Calculated properties

r²SCAN predicts that NaBrF$_{2}$ [P6$_{3}$/mmc] has a conduction-band effective mass of 0.87 mₑ.

r2SCAN+rVV10 gives C19H14FNO2 [P-1] a conduction-band effective mass of 9.80 mₑ.

r²SCAN gives K$_{2}$PtTe$_{2}$ [Cmc2$_{1}$] a conduction-band effective mass of 0.52 mₑ.

GGA-PBEsol gives SrCu2O4 [I41/a] (+2.4% shear strain between [110] and [001]) (remark: doubtful: two programs disagree under PBEsol) a conduction-band effective mass of 7.32 mₑ.

r²SCAN gives MgNb$_{4}$O$_{10}$ [P1] a conduction-band effective mass of 1.20 mₑ.

WC gives Cs$_{3}$MoO$_{3}$H$_{3}$ [R3] (uniaxially strained by +2% along [1$\bar{1}$00], zero transverse strain) a conduction-band effective mass of 1.05 mₑ.

HSE predicts that CdSnBe2Te4 [C2] has a conduction-band effective mass of 0.25 mₑ.

optB88-vdW gives K3WO4F [P-43m] a conduction-band effective mass of 0.63 mₑ.

r2SCAN+rVV10 gives KNaHfBr$_{6}$ [P$\bar{3}$1c] a conduction-band effective mass of 7.60 mₑ.

r2SCAN+rVV10 predicts that GdOI [P4/nmm] has a conduction-band effective mass of 4.30 mₑ.

r²SCAN predicts that Sr(BF4)F [C2/c] has a conduction-band effective mass of 0.67 mₑ.

mTASK gives BaSrCdB$_{2}$O$_{6}$ [Cm] a conduction-band effective mass of 0.51 mₑ.